| Compound | Space group | Method | Remark | Result |
|---|---|---|---|---|
| In4AlAs5 | I-4m2 | HSE06 | - | unit cell volume 545.4 Å³; number of atoms in the cell 20 |
| cubic Fe | I-43m | LDA | doubtful | unit cell volume 572.3 Å³; number of atoms in the cell 58 |
| monoclinic Ca2Al3SnGe4 | Cm | HSE06 | - | unit cell volume (Z = 2) 455.8 Å³ |
| monoclinic In7AlP7As | Pm | PBE+D3 | - | unit cell volume 411.0 Å³; number of formula units Z 1 |